Simulation summary

Crystal, Symmetry, Functional, Result
GaSm3N, Pm-3m, r²SCAN, theoretical density 7.67 g/cm³; energy relative to competing phases -32 meV per atom; N(E_F) 0.34 per eV per atom
ScGd3S6, Pmn2_1, GGA-PBE, theoretical density 5.50 g/cm³; energy relative to competing phases 36 meV per atom; atomization energy per atom 5.38 eV per atom